DFT results

At the r²SCAN level, Ti3Rh4Zn (space group R-3m) shows a mean atoms-in-molecules (AIM) basin volume for Ti of 9.2 Å3, a mean atoms-in-molecules (AIM) basin volume for Rh of 18.9 Å3 and a mean atoms-in-molecules (AIM) basin volume for Zn of 11.9 Å3.

At the r²SCAN level, Cu5Pt6Ti (space group Cmmm) shows a mean atoms-in-molecules (AIM) basin volume for Ti of 8.5 Å3, a mean atoms-in-molecules (AIM) basin volume for Pt of 17.4 Å3 and a mean atoms-in-molecules (AIM) basin volume for Cu of 10.3 Å3.